Computed values

Na₂ZrF₆ (disodium hexafluorozirconate) (space group Immm, #71) / r2SCAN meta-GGA / unit cell volume (Z = 2): 223.0 Å³
MgZnIn4Se8 (space group R3m) / r2SCAN meta-GGA / unit-cell volume (hexagonal axes): 1075 Å³ / number of atoms in the cell: 42
As₃Be₄Na₄P (space group I4mm, #107) / r2SCAN+D3(BJ)-ATM / conventional cell volume: 396.1 Å³ / number of formula units Z: 2 / volume per atom: 16.50 Å³
Ga₂SSe (space group P6̄m2, #187) / r2SCAN+rVV10 / unit cell volume: 184.1 Å³ / number of formula units Z: 2
Nb₃Pt₂Ru (space group Pmma, #51) / r2SCAN meta-GGA / unit cell volume: 193.8 Å³ / number of atoms in the cell: 12
PdRb₂Se₂ (space group Immm, #71) / DFT-LDA / cell volume: 274.6 Å³ / number of atoms in the cell: 10
Cd₂S₂SeTe₃Zn₄ (space group Cm, #8) / GGA-PBEsol / unit cell volume: 617.8 Å³ / number of formula units Z: 2
CdO₆Sn₅ (space group Cmm2, #35) / rev-vdW-DF2 / cell volume (Z = 2): 416.4 Å³
HgBiAs (space group P3m1) / r2SCAN+rVV10 / unit cell volume (3 atoms): 82.17 Å³
Ti2TaSn (space group P4/mmm) / r2SCAN meta-GGA / conventional cell volume (Z = 1): 72.35 Å³
GeO₈Si₃ (space group C2/m, #12) / rigid-ion Morse (force field) / unit cell volume: 206.7 Å³ / number of formula units Z: 2
AgBr₆MoRb (space group C2/c, #15) / r2SCAN+U+rVV10 / unit-cell volume (36 atoms): 1239 Å³
A15 Mo₃Pt (space group Pm3̄n, #223) / r2SCAN+rVV10 / unit cell volume: 122.9 Å³ / number of formula units Z: 2
AgGaTe2 (space group R-3m) / PET-MAD-S 1.6 (machine-learned potential) / volume of the conventional unit cell (hexagonal axes, Z = 3): 298.8 Å³
AgPb3O6 (space group C2/m) / r2SCAN meta-GGA / conventional cell volume (20 atoms): 389.4 Å³
β-tin germanium / GGA-PBE / unit cell volume (4 atoms): 77.08 Å³ / volume per atom: 19.27 Å³
K₆O₂₈Ta₅V₅ (space group Cm, #8) / r2SCAN meta-GGA / cell volume: 1210 Å³ / number of formula units Z: 2
S₄W₂Zn (space group Fd3̄m, #227) / GGA-PBEsol / cell volume: 975.5 Å³ / number of formula units Z: 8
Ge2OF2 (space group P42/nmc) / GGA-PBEsol / volume of the conventional unit cell: 302.7 Å³ / number of formula units Z: 4
CoPt₂Si₆ (space group P3̄m1, #164) / PET-OMat-S (machine-learned potential) / volume of the conventional unit cell: 135.8 Å³ / number of atoms in the cell: 9
cubic titanium dihydride / PET-MAD-S 1.6 (machine-learned potential) / unit cell volume (Z = 4): 86.66 Å³
CaPtAsN (space group P4/nmm) / HSE03 / unit-cell volume: 136.0 Å³ / number of formula units Z: 2 / volume per atom: 17.00 Å³
CaLa₄Ru (space group P2₁/m, #11) / r2SCAN meta-GGA / volume of the unit cell (12 atoms): 428.6 Å³ / volume per atom: 35.72 Å³
CoCuSe₂ (space group P4̄m2, #115) / rVV10 (remark: not the ground state) / cell volume V (Z = 1): 78.61 Å³
B1 lutetium monosulfide / GGA-PBE / unit-cell volume (8 atoms): 156.2 Å³
CsLu₇S₁₁ (space group Cmce, #64) / optB86b-vdW / unit-cell volume (Z = 8): 3745 Å³
ordered Sn₀.₅Si₀.₅O₂ (space group P2, #3) / rigid-ion Morse (force field) / volume of the conventional unit cell (18 atoms): 288.6 Å³
Janus SSeSn / PBE+D3(BJ) / volume of the conventional unit cell (Z = 1): 72.08 Å³ / volume per atom: 24.03 Å³
Al₂Ga₂NSb₃ (space group P4̄m2, #115) / PET-OMAD-S (machine-learned potential) / unit cell volume (Z = 1): 187.4 Å³
BeMo2O4 (space group Pnma) / r2SCAN+U / unit cell volume (Z = 4): 303.0 Å³
F₄GaTl (space group P4/mmm, #123) / PET-MAD-S 1.6 (machine-learned potential) / cell volume (6 atoms): 91.17 Å³
cubic perovskite barium titanium oxide / GGA-PBE / volume of the conventional unit cell (5 atoms): 65.97 Å³